crystal & symmetry & theory & specific surface energy [J/m²] \\
\hline
Bi$_8$Rh$_5$(40$\bar{1}$) slab & C2/m, No. 12 & r²SCAN+rVV10 & 0.7 \\